Computed values

Zr4N (Cmce), (001) surface, ending in half a plane of N over Zr by r²SCAN → work function 4.24 eV
LiNbO3 (P4mm) by r²SCAN with spin–orbit coupling → r2SCAN+SOC band gap 2.44 eV [measured: LiNbO3 (R3c): band gap 4.0 eV (approximate)]